At the r²SCAN level, GeS2 [Fdd2] shows a unit cell volume (Z = 24) of 1998 Å³.
At the LDA level, Cu3Al2 [I4/mmm, No. 139] shows a unit cell volume of 121.0 Å³, a number of formula units Z of 2 and a volume per atom of 12.10 Å³.
At the SevenNet-l3i5 (machine-learned potential) level, PdPtH6 [R-3, No. 148] shows a unit cell volume (hexagonal axes, Z = 3) of 208.3 Å³.
At the r²SCAN level, GdY2H5 [I-4m2, No. 119] shows a unit cell volume of 214.9 Å³ and a number of atoms in the cell of 16.
At the MACE-MPA-0 (machine-learned potential) level, MnVP2 [Pmn2_1, No. 31] shows a unit cell volume (Z = 2) of 101.3 Å³.
According to r2SCAN+rVV10, ZrC2N4 [Pbcn, No. 60] has a unit cell volume of 266.3 Å³ and a number of atoms in the cell of 28.
According to r2SCAN+rVV10, C9H15NO3 [P2_1, No. 4] has a unit cell volume of 460.3 Å³ and a number of atoms in the cell of 56.
At the r²SCAN level, BaPdHg [P6_3/mmc, No. 194] shows a unit cell volume (6 atoms) of 173.6 Å³ and a volume per atom of 28.94 Å³.
According to GGA-PBEsol, LaYTa2O8 [C2, No. 5] has a unit cell volume (Z = 2) of 307.2 Å³.
At the r²SCAN level, Na2GeBr4 [Cmmm] shows a unit cell volume (14 atoms) of 412.7 Å³ and a volume per atom of 29.48 Å³.
According to PET-OMat-S (machine-learned potential), NbW4 [C2/m, No. 12] has a unit cell volume (Z = 2) of 165.2 Å³.
According to LDA, BiAsSb2S2Te4 [Cm] has a unit cell volume (20 atoms) of 560.3 Å³.
According to PET-OMat-S (machine-learned potential), NaRhSe2 [R-3m] has a unit cell volume (hexagonal axes) of 251.1 Å³ and a number of formula units Z of 3.
At the GGA-PBE level, Mn4Fe7Ge4 [P-43m, No. 215] shows a unit cell volume (Z = 1) of 180.8 Å³.
At the r2SCAN+rVV10 level, NaCuFe2S4 [Cm] shows a unit cell volume (Z = 2) of 341.3 Å³.
According to r2SCAN+D3(BJ), Sr4ZnCdP2As2 [Pm, No. 6] has a unit cell volume (10 atoms) of 282.9 Å³ and a volume per atom of 28.29 Å³.
According to GGA-PBEsol, ThAsTe [P4/nmm] has a unit cell volume of 158.8 Å³ and a number of atoms in the cell of 6.
At the PET-MAD-S 1.6 (machine-learned potential) level, L12 ScAl3 [Pm-3m] shows a unit cell volume (Z = 1) of 68.82 Å³ and a volume per atom of 17.20 Å³.
At the r²SCAN level, Ti6IrGa [Pm-3, No. 200] shows a unit cell volume (8 atoms) of 127.8 Å³.
According to r²SCAN, Ba5RhAu [C2/c, No. 15] has a unit cell volume (28 atoms) of 1371 Å³ and a volume per atom of 48.96 Å³.
At the OFR2 level, Ru6GeSi2 [P-62m] shows a unit cell volume (9 atoms) of 122.4 Å³.
According to r²SCAN, hcp Cd has a unit cell volume (2 atoms) of 43.92 Å³.
According to GGA-PBE, Pt3Au [C2/c] has a unit cell volume (Z = 4) of 259.6 Å³.
According to GGA-PBEsol, Ag5Cl3I2 [Immm, No. 71] has a unit cell volume of 457.3 Å³ and a number of atoms in the cell of 20.
According to MACE-MPA-0 (machine-learned potential), CuInSSe [I2_12_12_1, No. 24] has a unit cell volume (Z = 4) of 377.6 Å³ and a volume per atom of 23.60 Å³.
At the r²SCAN level, Y2Mg3In4 [Cmce, No. 64] shows a unit cell volume of 883.1 Å³ and a number of atoms in the cell of 36.
At the GGA-PBE level, Al3BP4 [P-43m] shows a unit cell volume of 146.7 Å³, a number of formula units Z of 1 and a volume per atom of 18.34 Å³.
At the r²SCAN level, Zr4PdP [P4/mcc, No. 124] shows a unit cell volume (Z = 2) of 232.4 Å³.
According to r2SCAN+rVV10, Cs2YInI6 [Fm-3m, No. 225] has a unit cell volume (Z = 4) of 1950 Å³.
At the LDA level, Ti2HfCN2 [P-3m1, No. 164] shows a unit cell volume (Z = 1) of 60.37 Å³.
According to r²SCAN, In5GaSb5As [P3m1, No. 156] has a unit cell volume (12 atoms) of 396.8 Å³.
At the WC level, LaIr3Zn2 [P6/mmm] shows a unit cell volume (Z = 1) of 103.1 Å³.